Simulation summary

rock salt-type LiF (001) covered by Ca (001) | r²SCAN+rVV10 with HSE06 band edges | n-type SBH 3.71 eV
monoclinic FeAuBi₄ (P2/m, No. 10), constrained to the FeAuSb₄ lattice | optB88-vdW | computed electronic band gap 0.00 eV
orthorhombic RuCo₄Ni₃ (Pmmm, No. 47) | PBEsol | length of lattice vector a 3.512 angstrom | unit cell dimension b 3.528 angstrom | unit-cell parameter c 6.931 angstrom | theoretical density 9.917 g/cm³ | avg. NN distance r_NN 2.451 angstrom
hexagonal SrPd₅ (P6/mmm, No. 191) | r²SCAN | DOS(E_F) 0.87 per eV per atom
In6AlP5Sb2 (R3m), +1.2% biaxial strain in the (0001) plane | r²SCAN | average volume per atom 27.9 Å3/atom
tetragonal LaZn₂PN₄ (I-42m, No. 121) | r²SCAN | average volume per atom 11.9 Å3/atom
ScRuIrSn (F-43m) | r²SCAN (remark: metallic, and in good metals electrons carry most of the heat) | B/G 1.82 | longitudinal sound velocity v_L 5.43 km s⁻¹ | transverse sound velocity 3.06 km s⁻¹ | mean sound velocity v_m 3.40 km s⁻¹ | Debye characteristic temperature 399 K | theoretical minimum κ_L 1.0 W/(m·K)
Ni5B16 (Pmma) | r²SCAN | imaginary dielectric function ε_2 (interband only) at 3 eV 12 | imaginary dielectric function ε_2 (interband only) at 5 eV 8.1